DFT results

At the r²SCAN level, B$_2$O$_2$S (P6$_3$/mcm, No. 193) shows a cell volume V of 486.6 Å³ and a number of atoms in the cell of 30.